DFT results

With DFT (r2SCAN), we obtain for intermetallic TiNbMn2 in Fm-3m a cell volume V of 219.0 Å³, a number of atoms in the cell of 16 and a volume per atom of 13.69 Å³. Calculations on the thallium scandium sulfide TlScS2 in P63/mmc with DFT (r2SCAN) yield a cell volume V of 185.7 Å³ and a number of atoms in the cell of 8.